Simulation summary

Crystal & Method & log₁₀ of the free-hole density n$_{h}$ in cm⁻³ & Compensating charge density (log10 of the value in cm⁻³) & Solid solubility as log10(atoms/cm³) & Supersaturation Δμ [eV] \\
\hline
aluminum-doped 4H-SiC with a doping concentration of 10^20.68 cm⁻³, grown at 2200 °C and anion share 1 & HSE06 defect energies in mass action & 20.24 & 19.14 & 20.30 & 0.432 \\